Simulation summary

Compound, Space group, Case, Method, Remark, Result
HfZr3WC5, "R3m, #160", "Nb substitutional on Hf, site fraction 1/4", HSE06 hybrid DFT, doubtful: it includes the strain energy of another functional's geometry, energy of substitution 0.6 eV
NaLaNiWO6(100) surface, "P21/m, #11", "terminated by 2 O, with O and Na beneath", r2SCAN+U, -, m_loc of the uppermost Ni sites 1.59 Bohr magnetons
Sc4As2S3, "P-1, #2", -, r2SCAN+rVV10, -, crystallographic density Dx 3.74 g/cc; energy above the convex hull of competing phases 27 meV/atom; E_coh 5.50 eV per atom; Fermi-level density of states 0.04 per eV per atom
C6H5ClN2, P-1, -, rVV10, -, computed lowest direct band-gap energy E_dir 2.216 eV
CH2N4, "P1, #1", -, r2SCAN+rVV10, -, modulus of rigidity (G) 8.8 GPa; elastic modulus 22.8 GPa; Poisson's coefficient ν 0.30; crystallographic density Dx 1.66 g/cc; K 14.2 GPa; universal anisotropy index A^U 19
MnRhSb, F-43m, "(110) surface, 6.4 Å film", vdW-DF2, -, mean density of states in a window of roughly ±0.2 eV centred on EF 0.972 states/eV per atom; highest spin magnetic moment among all atomic sites 3.731 Bohr magnetons
TbPdGa, "Pnma, #62", -, r2SCAN meta-GGA, -, free-carrier plasma frequency 3.8 eV; ⟨v_F²⟩^(1/2) 0.45 ×10⁶ m/s; spin-summed density of states at the Fermi energy 0.53 per eV per atom; electron-phonon coupling strength 0.57; electron–phonon transport coupling constant λtr 0.57; phonon energy at which the cumulative transport electron-phonon coupling reaches half its total 9.6 meV
SrSb2F10, "Cc, #9", -, r2SCAN+rVV10, -, band gap pressure coefficient -179 meV/GPa; computed bandgap volume deformation potential αV 3.70 eV; K 20.6 GPa
cadmium selenide, "R3m, #160", n-type conduction, r2SCAN with spin–orbit coupling, -, (PF/τ)_max (300 K) 1.2 ×10¹⁰ W/(m K² s); (PF/τ)_max (600 K) 3.4 ×10¹⁰ W/(m K² s); (PF/τ)_max (900 K) 6.1 ×10¹⁰ W/(m K² s)
Hg0.25Zn0.5625Cd0.1875S0.5625Se0.25Te0.1875/ZnMgSe (68.75% Zn) (substrate: GaAs(001)), -, -, HSE06 with spin–orbit coupling, -, conduction band offset Ec(Zn0.6875Mg0.3125Se) − Ec(Hg0.25Zn0.5625Cd0.1875S0.5625Se0.25Te0.1875) 0.748 eV; valence band offset Ev(Hg0.25Zn0.5625Cd0.1875S0.5625Se0.25Te0.1875) − Ev(Zn0.6875Mg0.3125Se) 0.602 eV; computed band gap of Hg0.25Zn0.5625Cd0.1875S0.5625Se0.25Te0.1875 1.241 eV; computed band gap of Zn0.6875Mg0.3125Se 2.591 eV
RbCrSnCl6, "P312, #149", -, r2SCAN+U+rVV10, -, magnitude of the Cr quadrupole coupling constant 0.288 MHz; position of the highest-frequency peak in the chromium NQR spectrum 0.144 MHz; Vzz(Sn) 3.78 ×10²¹ V/m²; electric field gradient asymmetry η at the tin nucleus 0.02; Vzz(Cl) 9.98 ×10²¹ V/m²; electric field gradient asymmetry η at the chlorine nucleus 0.85
MgSi12C12, "P3m1, #156", temperature: 300, Boltzmann equation in r2SCAN, -, "average κL at 300 K (BTE, r2SCAN) 121.74 W/m·K; lattice thermal conductivity along the least conductive direction at 300 K (r2SCAN) 57.76 W/m·K; lattice thermal conductivity anisotropy κ_max/κ_min at 300 K (r2SCAN) 2.7; mean phonon Γ/ω (r2SCAN, 300 K) 0.2 %; fractional contribution of intermode tunnelling to κph at T = 300 K from the phonon Boltzmann equation in r2SCAN 0.37 %"
ScAsO3, "R3m, #160", "Sn substitutional on As, site fraction 1/7", DSH, -, computed max. energy gap near EF 3.144 eV; computed highest occupied to lowest unoccupied eigenvalue gap 2.909 eV; total spin moment per cell 1 Bohr magnetons; highest spin magnetic moment among all atomic sites 0.444 Bohr magnetons
V3(PO4)2, P21/c, -, r2SCAN+U and HSE06, -, static dielectric constant ε0 5
ZrPtS3Se, "Cm, #8", -, optB88-vdW, doubtful: the gap is so narrow that the bands may be inverted, reciprocal of the direction-averaged inverse hole effective mass 0.517 m_e
Mg5Sn3Ge2P10, "Pna21, #33", -, AMSET (on r2SCAN's bands), -, electron mobility in the cell 83.9 cm²/(V s); μp in the cell 112.0 cm²/(V s)
Ta4CoCu, "P4/mcc, #124", -, r2SCAN meta-GGA, -, (ρλ)_max (worst transport axis) 14.5 ×10⁻¹⁶ Ω m²
Zr3Au2, "I4/mmm, #139", -, PET-MAD-S 1.6 (machine-learned potential), -, G_VRH 41.76 GPa; isotropic Young's modulus in the Voigt–Reuss–Hill (VRH) scheme 110.3 GPa; C11 125.1 GPa; C12 90.69 GPa; C13 88.60 GPa; C33 136.0 GPa
ordered In0.5Ga0.5O, "R-3m, #166", -, r2SCAN meta-GGA, -, average In vibrational frequency ωav 124 cm⁻¹; average Ga vibrational frequency ωav 232 cm⁻¹; average O vibrational frequency ωav 446 cm⁻¹
SrCa4P8, "C2/m, #12", evaluated at temperature T = 300 K, r2SCAN meta-GGA, -, median free path of the heat carriers 30 nm; median vg of heat-carrying phonons 3.1 km s⁻¹; τ_median of heat-conducting phonons 9.3 ps
RbAu3Si, "R3m, #160", "biaxial ε∥ = +1%, (11-20) plane", PET-OMat-S (machine-learned potential), -, V/N 24 Å³ per atom
BaIn4O7(112) surface, "Cmcm, #63", -, r2SCAN meta-GGA, may be polar, γ_surf 1.1 J m⁻²
SrGa2GeO6, "C2/c, #15", -, r2SCAN meta-GGA, -, band gap pressure coefficient 15.4 meV/GPa; computed bandgap volume deformation potential αV -0.99 eV; computed logarithmic volume derivative of the minimum direct bandgap -0.64 eV; K 63.9 GPa
Ag3TeSe2, "P21/m, #11", -, r2SCAN+rVV10, -, spectral reflectance R(λ) at 450 nm 33 %; spectral reflectance R(λ) at 550 nm 31 %; spectral reflectance R(λ) at 633 nm 28 %; spectral reflectance R(λ) at 650 nm 28 %